## wattersite (Hg5CrO6)
r2SCAN+U results
computed band gap: 1.33 eV